Simulation summary

formula  symmetry  functional  result
AlGaN2  No. 156  DFT (PBE)  unit-cell volume 44.89 Å³; number of formula units Z 1
CsCu3O2  No. 164  r2SCAN meta-GGA  unit-cell volume 126.2 Å³; number of atoms in the cell 6; volume per atom 21.04 Å³
CdCu3O4  P3m1  DFT (PBE)  unit-cell volume (Z = 1) 103.0 Å³
Ge15Si8  No. 223  r2SCAN+rVV10  unit-cell volume (Z = 2) 1131 Å³
SrMg3SnN4  No. 8  PET-OMAD-S (machine-learned potential)  unit-cell volume 253.5 Å³; number of atoms in the cell 18; volume per atom 14.08 Å³
Y6Rh5Ga  No. 71  r2SCAN meta-GGA  unit-cell volume 490.3 Å³; number of formula units Z 2
La2LuAlS6  No. 146  HSE06 hybrid DFT  unit-cell volume (hexagonal axes) 698.8 Å³; number of atoms in the cell 30
La2SSeH2  P-3m1  PET-OMat-S (machine-learned potential)  unit-cell volume (Z = 1) 113.3 Å³
Na2ScInBr6  R3  r2SCAN meta-GGA  unit-cell volume (hexagonal axes, 30 atoms) 951.4 Å³
BaAuBiS3  No. 11  DFT (PBEsol)  unit-cell volume 291.6 Å³; number of atoms in the cell 12
La3Al15Hf5O37  No. 9  HSE06 hybrid DFT  unit-cell volume 2647 Å³; number of atoms in the cell 240
Hg7CdZn24S32  No. 8  r2SCANh  unit-cell volume 2683 Å³; number of atoms in the cell 128
BaN2  C2/c  r2SCAN meta-GGA  unit-cell volume 221.6 Å³; number of atoms in the cell 12
NaCa2AcO4  No. 139  r2SCAN meta-GGA  unit-cell volume (16 atoms) 246.4 Å³; volume per atom 15.40 Å³
CrTeSe4  No. 10  r2SCAN+rVV10  unit-cell volume 143.5 Å³; number of formula units Z 1
vacancy-ordered double perovskite Cs2SnCl6  Fm-3m  PET-MAD-S 1.6 (machine-learned potential)  unit-cell volume 1149 Å³; number of atoms in the cell 36
Co4Pd8NiPt3  R3m  DFT (PBEsol)  unit-cell volume (hexagonal axes) 649.5 Å³; number of formula units Z 3
Zr4PdPtSi4  No. 12  HSE12  unit-cell volume 335.6 Å³; number of formula units Z 2; volume per atom 16.78 Å³
Ba2Ga2H9F  No. 146  r2SCAN meta-GGA  unit-cell volume (hexagonal axes, Z = 3) 560.3 Å³
SiAs4S8  No. 216  r2SCAN+rVV10  unit-cell volume (Z = 4) 1134 Å³
CsCuHfSe3  No. 63  r2SCAN meta-GGA  unit-cell volume 642.0 Å³; number of atoms in the cell 24; volume per atom 26.75 Å³
Sn3Se2Te  P-3m1  optB88-vdW  unit-cell volume 182.2 Å³; number of atoms in the cell 6; volume per atom 30.37 Å³
CsLiZnO2  No. 119  r2SCAN+D3(BJ)-ATM  unit-cell volume (Z = 2) 150.0 Å³
NaLaNiRuO6  No. 146  r2SCAN+U  unit-cell volume (hexagonal axes) 346.2 Å³; number of atoms in the cell 30
Li2BeC3  No. 51  r2SCAN meta-GGA  unit-cell volume 93.24 Å³; number of atoms in the cell 12
Ti2SeS2  No. 4  r2SCAN+rVV10  unit-cell volume (Z = 4) 363.6 Å³
La5Co2  No. 15  r2SCAN meta-GGA  unit-cell volume 800.2 Å³; number of atoms in the cell 28
ordered Sn0.125Si0.1875Ge0.6875  No. 6  DFT (PBEsol)  unit-cell volume 377.7 Å³; number of atoms in the cell 16
InBa2NbO6  No. 123  r2SCAN meta-GGA  unit-cell volume 144.7 Å³; number of formula units Z 1; volume per atom 14.47 Å³
LaIrNi  No. 187  r2SCAN meta-GGA  unit-cell volume (Z = 1) 61.29 Å³
Zn2GaPN4  No. 82  r2SCAN+rVV10  unit-cell volume 168.3 Å³; number of atoms in the cell 16
CsKCa2As2  No. 99  PET-OMat-S (machine-learned potential)  unit-cell volume 216.7 Å³; number of formula units Z 1